BaLaAu (Cmcm) by r²SCAN → magnitude of C_Q(La) 58.9 MHz, highest-frequency La NQR line 12.5 MHz
orthorhombic Al1 Br4 Rb1 (Pnma) by r2SCAN+rVV10 → hull distance 0.0 meV/atom, energy of cohesion 3.33 eV per atom, theoretical density 3.45 g/cc